Formula	Space group	System	Functional	Remark	Result
Ti2NbCN2	No. 44	-	HSE03	-	volume 10.0 Å³/atom
AsO2	No. 11	-	r²SCAN+rVV10	-	electron mass within layers 0.59 m_e; electron density of states mass 2.9 m_e; effective density of conduction states at 300 K 1.2e+20 per cm³; distance to the next conduction band 0.00 eV; hole mass 0.89 m_e; hole mass within layers 0.68 m_e
cubic antiperovskite Ca3PN	-	-	HSE06 + SOC	-	undoped Seebeck coefficient with scattering by density of states (900 K) -238 μV/K
Li4In2Al2Se3S5	No. 1	+1% biaxial strain in the (100) plane, other dimensions held	PET-OMAD-S (machine-learned potential)	-	energy relative to the unstrained cell 1.283 meV/atom; mean in-plane stress, positive in tension 0.906 GPa
La2Rh2Ir3B4	No. 69	-	r2SCAN	-	states at Fermi level with spin-orbit coupling 0.28 per eV per atom; cohesive energy with spin-orbit coupling 6.42 eV/atom
a-Ca0.5Si0.5O0.814N0.458	-	-	r²SCAN with HSE06's shift	a learned potential made the glass	theoretical Tauc gap 4.652 eV; refractive index at 633 nm 1.822
HfTiMoCu	No. 99	-	r²SCAN+SOC	-	volume 16.3 Å³/atom
ScNbP2	No. 160	-	HSE06	-	theoretical band gap 0.00 eV